First-principles data

formula; space group; functional; result
Ti3ZnC2; P63/mmc, hexagonal; LAK; "unit cell volume 155.3 Å³; number of atoms in the cell 12"
TiTaC2; P-3m1, trigonal; SevenNet-l3i5 (machine-learned potential); "unit cell volume 128.9 Å³; number of atoms in the cell 12"
YScC; P2/m, monoclinic; GGA-PBEsol; unit cell volume (6 atoms) 118.8 Å³
Co2NiRh; Pmma, orthorhombic; r²SCAN; "unit cell volume 93.20 Å³; number of formula units Z 2; volume per atom 11.65 Å³"